Computed values

Crystal & Space group & Method & Result \\
\hline
VCrMn2 & P4/mmm & DFT-r2SCAN & elastic constant C11 216 GPa; elastic constant C12 37.0 GPa; elastic constant C13 39.3 GPa; elastic constant C33 211 GPa; elastic constant C44 88.5 GPa; elastic constant C66 87.0 GPa \\
Y2Ni3PtP4 & P-4m2, no. 115 & DFT-r2SCAN & elastic constant C11 220 GPa; elastic constant C12 115 GPa; elastic constant C13 120 GPa; elastic constant C33 265 GPa; elastic constant C44 75.5 GPa; elastic constant C66 41.5 GPa \\
GaO & P41212 & DFT-r2SCAN & elastic constant C11 112 GPa; elastic constant C12 89.0 GPa; elastic constant C13 80.7 GPa; elastic constant C33 213 GPa; elastic constant C44 44.6 GPa; elastic constant C66 62.9 GPa \\
Y3Ni2Zn4 & C2/m & DFT-r2SCAN & elastic constant C46 -3.7 GPa \\
BaV2O6 & P21/c & DFT-r2SCAN & elastic constant C46 -15.0 GPa \\
stannous monofluorophosphate & P21/c, no. 14 & r2SCAN+rVV10 & elastic constant C44 26.2 GPa; elastic constant C55 27.9 GPa; elastic constant C66 22.8 GPa; elastic constant C15 13.9 GPa; elastic constant C25 4.8 GPa; elastic constant C35 11.7 GPa \\
Ir4Ge3Si & Pm, no. 6 & DFT-r2SCAN & elastic constant C46 -1.2 GPa \\
PdSnAs & P21/c, no. 14 & DFT-r2SCAN & elastic constant C11 105 GPa; elastic constant C12 56.9 GPa; elastic constant C13 102 GPa; elastic constant C22 209 GPa; elastic constant C23 70.8 GPa; elastic constant C33 156 GPa \\
ScTa6C3S6 & C2/m, no. 12 & DFT-r2SCAN & elastic constant C44 69.7 GPa; elastic constant C55 69.3 GPa; elastic constant C66 101 GPa; elastic constant C15 3.9 GPa; elastic constant C25 -0.3 GPa; elastic constant C35 1.9 GPa \\
La2CuTiS5 & Cmc21, no. 36 & DFT-r2SCAN & elastic constant C11 162 GPa; elastic constant C12 48.8 GPa; elastic constant C13 58.8 GPa; elastic constant C22 118 GPa; elastic constant C23 51.1 GPa; elastic constant C33 128 GPa \\
KCr5S8 & C2/m, no. 12 & DFT-r2SCAN & elastic constant C11 105 GPa; elastic constant C12 29.7 GPa; elastic constant C13 38.0 GPa; elastic constant C22 153 GPa; elastic constant C23 34.9 GPa; elastic constant C33 105 GPa \\
Pd5Pt4Si4 & I4/m, no. 87 & DFT-r2SCAN & elastic constant C11 236 GPa; elastic constant C12 149 GPa; elastic constant C13 186 GPa; elastic constant C33 286 GPa; elastic constant C44 75.0 GPa; elastic constant C66 43.4 GPa \\
Ag3Ga2Al6 & R-3m, no. 166 & DFT-r2SCAN & elastic constant C11 106 GPa; elastic constant C12 89.0 GPa; elastic constant C13 70.7 GPa; elastic constant C33 152 GPa; elastic constant C44 23.0 GPa; elastic constant C14 -2.7 GPa \\
wolframite-type MgWO4 & P2/c & DFT-r2SCAN & elastic constant C11 232 GPa; elastic constant C12 102 GPa; elastic constant C13 103 GPa; elastic constant C22 230 GPa; elastic constant C23 93.8 GPa; elastic constant C33 298 GPa \\
Ba9Sr4Ca2 & P-3m1 & DFT-r2SCAN & elastic constant C11 20.2 GPa; elastic constant C12 6.0 GPa; elastic constant C13 4.0 GPa; elastic constant C33 22.9 GPa; elastic constant C44 5.4 GPa; elastic constant C14 -3.8 GPa \\
La2Pd2Au3 & C2/m, no. 12 & DFT-r2SCAN & elastic constant C11 142 GPa; elastic constant C12 83.2 GPa; elastic constant C13 76.7 GPa; elastic constant C22 137 GPa; elastic constant C23 99.2 GPa; elastic constant C33 121 GPa \\
Pd7AsP2 & I4/mmm, no. 139 & DFT-r2SCAN & elastic constant C11 227 GPa; elastic constant C12 146 GPa; elastic constant C13 127 GPa; elastic constant C33 230 GPa; elastic constant C44 46.6 GPa; elastic constant C66 4.9 GPa \\
CaLa2VO6 & P21/c, no. 14 & r2SCAN+U & elastic constant C44 70.8 GPa; elastic constant C55 67.5 GPa; elastic constant C66 76.8 GPa; elastic constant C15 -1.2 GPa; elastic constant C25 12.5 GPa; elastic constant C35 -15.8 GPa \\
Hg2Mo2O7 & P-1, no. 2 & DFT-r2SCAN & elastic constant C45 -4.2 GPa; elastic constant C46 0.0 GPa; elastic constant C56 -3.2 GPa \\
BaYAuTe3 & P21/m, no. 11 & r2SCAN+rVV10 & elastic constant C44 14.4 GPa; elastic constant C55 14.5 GPa; elastic constant C66 34.8 GPa; elastic constant C15 -4.6 GPa; elastic constant C25 -2.2 GPa; elastic constant C35 1.4 GPa \\
SrCa2F7 & C2/m, no. 12 & DFT-r2SCAN & elastic constant C44 13.3 GPa; elastic constant C55 43.2 GPa; elastic constant C66 34.8 GPa; elastic constant C15 -13.8 GPa; elastic constant C25 1.8 GPa; elastic constant C35 1.5 GPa \\
La3Rh4Ge4 & Immm, no. 71 & DFT-r2SCAN & elastic constant C44 34.8 GPa; elastic constant C55 40.9 GPa; elastic constant C66 57.3 GPa \\
Ca3Pd3Ge2 & Pnma & DFT-r2SCAN & elastic constant C44 29.5 GPa; elastic constant C55 25.8 GPa; elastic constant C66 27.3 GPa \\
Pb2P2Se6 & P21/c & r2SCAN+rVV10 & elastic constant C46 -2.2 GPa \\